{"compound": "HgHo3", "space_group": "P2_1/m, #11", "method": "r²SCAN", "remark": "4f moments left out", "net magnetic moment per formula unit [μB]": 0.00}
{"compound": "TaAuCu2Se4", "space_group": "P-42m, #111", "method": "r²SCAN", "total spin moment [μB per formula unit]": 0.00}
{"compound": "Sc2IrCo", "space_group": "Fm-3m", "method": "PBEsol", "total magnetic moment per formula unit [μB]": 0.26}
{"compound": "Pb2SeF2", "space_group": "P-3m1, #164", "method": "r2SCAN+rVV10", "magnetic moment [μB per formula unit]": 0.00}
{"compound": "MgCsTeBr", "space_group": "P2_1/c, #14", "method": "r²SCAN", "net moment per formula unit [μB]": 0.00}
{"compound": "B2C3N6", "space_group": "R-3c, #167", "method": "HSE06", "magnetic moment per formula unit [μB]": 0.00}
{"compound": "lanthanum chromate(V) (LaCrO4)", "space_group": "I4_1/amd, #141", "method": "r2SCAN+U", "total spin moment [μB/formula unit]": 0.00}
{"compound": "CrCuRb2I6", "space_group": "P-3m1, #164", "method": "PBEsol", "remark": "another spin order may be lower", "magnetic moment per formula unit [μB]": 3.0}
{"compound": "Fe2VB4", "space_group": "Immm, #71", "method": "PBEsol", "magnetic moment [μB/formula unit]": 2.23}
{"compound": "cubic perovskite calcium ruthenium trioxide", "method": "PBEsol", "remark": "another spin order may be lower", "net moment per formula unit [μB]": 1.56}
{"compound": "beta-MnO2", "space_group": "P42/mnm", "method": "PBE+U", "magnetic moment per formula unit [μB]": 0.00}
{"compound": "TaHfFeO6", "space_group": "P4_2nm, #102", "method": "r2SCAN+U", "magnetic moment per formula unit [μB]": 0.00}
{"compound": "ZrGd3O", "space_group": "P-4m2, #115", "method": "r2SCAN+SOC", "magnetic moment [μB per formula unit]": 0.00}
{"compound": "GaCsTeS", "space_group": "C2/c, #15", "method": "r²SCAN", "total spin moment per formula unit [μB]": 0.00}
{"compound": "CaCu5-type Co5La", "method": "LDA", "net moment per formula unit [μB]": 7.00}
{"compound": "La2BaSe4", "space_group": "I-42d, #122", "method": "r2SCAN+rVV10", "net magnetic moment per formula unit [μB]": 0.00}
{"compound": "BiIn2IrO8", "space_group": "Cmmm, #65", "method": "mBEEF", "remark": "not the ground state", "net magnetic moment per formula unit [μB]": 1.97}
{"compound": "Pd4Pt3Co", "space_group": "C2/m, #12", "method": "HSE06", "net moment per formula unit [μB]": 4.98}
{"compound": "NpS2", "space_group": "P4/nmm, #129", "method": "PBEsol", "remark": "another spin order may be lower", "net magnetic moment per formula unit [μB]": 3.57}
{"compound": "Ti3Ag2Rb4F20", "space_group": "I-4m2, #119", "method": "r2SCAN+U", "magnetic moment [μB per formula unit]": 0.00}
{"compound": "AlBeMgAgTe4", "space_group": "I-4, #82", "method": "HSE06", "net moment [μB per formula unit]": 0.00}
{"compound": "FeAl", "space_group": "Pm-3m", "method": "r²SCAN", "remark": "other calculations of this phase find no net moment", "total spin moment per formula unit [μB]": 0.78}
{"compound": "chromium(III) oxychloride (CrOCl)", "space_group": "Pmmn, #59", "method": "r2SCAN+rVV10", "total magnetic moment [μB/formula unit]": 3.0}
{"compound": "Co7Cu", "space_group": "P-6m2, #187", "method": "PBEsol", "remark": "another spin order may be lower", "net magnetic moment [μB per formula unit]": 11.09}